First-principles data

* VTc2O8 (vanadium technetium oxide) [C2/m, No. 12]: r2SCAN+rVV10 unit cell volume 319.2 Å³, number of formula units Z 2
* Heusler GaNbNi2: HSE unit cell volume (16 atoms) 208.3 Å³
* VRuSi [P31m]: PET-OMat-S (machine-learned potential) (remark: doubtful) unit cell volume 123.1 Å³, number of formula units Z 3
* B2 TiZn: RPBE unit cell volume 32.11 Å³, number of formula units Z 1
* YGa4N5 (yttrium gallium nitride) [C2/m, No. 12]: GGA-PBEsol unit cell volume (20 atoms) 209.6 Å³, volume per atom 10.48 Å³
* V4AgS8 (vanadium silver sulfide) [I-4m2, No. 119]: r²SCAN unit cell volume (Z = 2) 460.1 Å³, volume per atom 17.69 Å³
* LiTlO (lithium thallium oxide) [P63mc, No. 186]: MACE-MPA-0+D3(BJ) (machine-learned potential) unit cell volume 97.18 Å³, number of formula units Z 2
* intermetallic TaIrCu4 [F-43m, No. 216]: AM05 unit cell volume (Z = 4) 295.7 Å³
* CaCl2 (calcium chloride) [P-3m1, No. 164]: rev-vdW-DF2 unit cell volume 83.24 Å³, number of formula units Z 1, volume per atom 27.75 Å³
* AgFe2Cl8 (silver iron chloride) [C2/m, No. 12]: r2SCAN+U+rVV10 unit cell volume (22 atoms) 567.2 Å³
* AlGa2NP2 [P3m1, No. 156]: PBE+D3(BJ) unit cell volume 104.2 Å³, number of atoms in the cell 6
* ordered Cd0.5Zn0.5Te0.25S0.75 [Cm, No. 8]: r2SCAN+D4 unit cell volume (16 atoms) 386.5 Å³, volume per atom 24.15 Å³